Computed values

Cu4CdSi2S7 in Cc, (010) surface by r²SCAN → surface energy 0.52 J/m²
SnMgO$_{2}$ in P2$_{1}$/m by r²SCAN → mean distance from the Mg site to its 4 nearest neighbours 1.999 Å
ordered Cs$_{0.5}$Na$_{0.5}$MnP in P4/nmm by r²SCAN+rVV10 → shear modulus 25 GPa, Young's modulus 59 GPa
IrPSe in Pca2$_{1}$ by r²SCAN → elastic constant (C44) 98.7 GPa, elastic constant (C55) 103 GPa, elastic constant (C66) 101 GPa
Ta$_{2}$MoN$_{3}$ in R32 by LDA → density of states within about 0.2 eV of the Fermi level 0.391 states/eV per atom
Na$_{3}$Mn$_{3}$TaSe$_{8}$ in R-3m by r²SCAN → energy of formation -1.00 eV per atom
CuAlF6 in R-3, neutral H interstitial, 32-atom cell by MS-PBEl → net spin moment of the cell 7 μB, largest spin moment on one atom 1.201 μB
SrEu$_{2}$Al$_{2}$Ge$_{4}$ in C2/m by r²SCAN → site moments (Eu) 6.82 μB
Fd-3m La2Zr2O7(110) on I4/mcm CsN3(112) by r²SCAN+rVV10 → work of separation 0.515 J/m², shortest distance across 2.38 Å, interface dipole 0.836 eV
Sr2Pd5Ge4 in Cmce by r²SCAN → field gradient Vzz (Sr) 5.68 ×10²¹ V/m², field gradient's asymmetry (Sr) 0.76, quadrupole coupling size (Sr) 41.9 MHz, highest NQR line (Sr) 6.64 MHz, field gradient Vzz (Ge) 9.65 ×10²¹ V/m², field gradient's asymmetry (Ge) 0.28
YGaP2 in P-4m2 by AM05 (remark: doubtful: the cell is unstable against strain in DFT) → elastic constant C11 99.30 GPa, elastic constant C12 28.97 GPa, elastic constant C13 52.06 GPa, elastic constant C33 111.7 GPa, elastic constant C44 -14.40 GPa
I-42d CdGeAs2(101) on I-42d AgGaSe2(101), fit 2 by r²SCAN+rVV10 → work of separation 0.78 J/m², shortest distance across 2.56 Å